Simulation summary

At the r2SCAN+rVV10 with HSE06 band edges level, a film of PbZrO3(100) on LiC(101) shows a valence offset (film less substrate) of 1.51 eV and a conduction offset (film less substrate) of 0.396 eV.

According to r2SCAN+rVV10 with HSE06 band edges, a film of TlErS2(0001) on CaAgP(0001) (remark: 4f levels left out) has a valence offset (film less substrate) of -1.32 eV and a conduction offset (film less substrate) of 0.353 eV.

According to r2SCAN+rVV10 with HSE06 band edges, a film of BaCu2O2(001) on cubic GeTe(100) has a valence offset (film less substrate) of -1.61 eV and a conduction offset (film less substrate) of 0.69 eV.

At the r2SCAN+rVV10 with HSE06 band edges level, a film of CaCN2(11-20) on Ga2Se3(010) shows a valence offset (film less substrate) of -0.734 eV and a conduction offset (film less substrate) of 2.06 eV.

According to r2SCAN+rVV10 with HSE06 band edges, a film of AlGaN2(100) [wurtzite (11-20)] on Ca3Ti2O7(110) has a valence offset (film less substrate) of 1.16 eV and a conduction offset (film less substrate) of 1.52 eV.

At the r2SCAN+rVV10 with HSE06 band edges level, a film of BaCu2S2(100) on BaNb2O6(010) shows a valence offset (film less substrate) of 3.73 eV and a conduction offset (film less substrate) of 1.42 eV.

According to r2SCAN+rVV10 with HSE06 band edges, a film of Sc2Se3(001) on MgF2(100) has a valence offset (film less substrate) of 6.13 eV and a conduction offset (film less substrate) of -2.25 eV.

At the r2SCAN+rVV10 with HSE06 band edges level, a film of LaNbO4(22-1) on AlAs(111)A shows a valence offset (film less substrate) of -3.06 eV and a conduction offset (film less substrate) of 0.223 eV.

At the r2SCAN+rVV10 with HSE06 band edges level, a film of SrIn2O4(001) on SiGe(110) shows a valence offset (film less substrate) of -2.60 eV and a conduction offset (film less substrate) of -0.12 eV.

At the r2SCAN+rVV10 with HSE06 band edges level, a film of Cu2ZnSiS4(010) on hexagonal ZnS(10-10) [4H polytype] shows a valence offset (film less substrate) of 0.671 eV and a conduction offset (film less substrate) of -0.0706 eV.

At the r2SCAN+rVV10 with dielectric-dependent hybrid r2SCAN band edges level, a film of CdSnAs2(101) on CdSnP2(101), lattice match 3 (remark: not checked against measurements) shows a valence offset (film less substrate) of 0.44 eV and a conduction offset (film less substrate) of -0.66 eV.

At the DFT-HSE06 level, a film of AgAlSe2(110) on MgSiAs2(110) (remark: not checked against measurements) shows a valence offset (film less substrate) of -0.64 eV and a conduction offset (film less substrate) of -0.09 eV.